{"compound": "Mg2BN2Cl", "space_group": "C2/c", "system": "in the unit cell of Mg2BN2Br", "method": "HSE06", "mean nearest-neighbor separation [angstrom]": 1.781, "mean bond length between the Cl site and its 2 nearest neighbours [angstrom]": 2.511}
{"compound": "IrAl3", "space_group": "Cmcm", "system": "(0 0 1) facet, 4.2 Å thick film", "method": "r²SCAN", "mean nearest-neighbor separation [angstrom]": 2.513, "geometric slab thickness excluding atomic radii [angstrom]": 3.647, "separation of the closest pair of atoms [angstrom]": 2.511}
{"compound": "NbMoPd4", "space_group": "Pmmm", "system": "(1 1 0) facet, 6.8 Å thick film", "method": "r²SCAN", "mean nearest-neighbor separation [angstrom]": 2.695, "geometric slab thickness excluding atomic radii [angstrom]": 4.586, "separation of the closest pair of atoms [angstrom]": 2.584}
{"compound": "Hf3RuPd2", "system": "(110) film, about 9 Å thick, with Cu for the outermost Pd", "method": "GGA-PBEsol", "mean nearest-neighbor separation [angstrom]": 2.689, "vertical height h between the lowest and highest atoms [angstrom]": 6.943, "nearest-neighbor distance between a substituted site and the rest of the film [angstrom]": 2.673}